La₃Fe₈B₆ (space group Fmmm, #69) by r2SCAN meta-GGA → energy above the convex hull 121 meV atom⁻¹, cohesive energy of the solid 5.23 eV atom⁻¹, DOS at the Fermi level 0.30 per eV per atom, Sommerfeld constant without mass enhancement 12.1 mJ/(mol K²), calculated density 7.10 g/cm³
TiSe₂ (space group P6₃mc, #186) by r2SCAN+rVV10 → energy above the convex hull 6 meV atom⁻¹, cohesive energy of the solid 4.74 eV atom⁻¹, DOS at the Fermi level 0.20 per eV per atom, Sommerfeld constant without mass enhancement 1.41 mJ/(mol K²), calculated density 5.08 g/cm³; vs measured: TiSe2 (P-3m1): cohesive energy = 4.49 eV per atom (heats of formation); TiSe2 (hexagonal, P-3m1): density = 5.26 g/cm³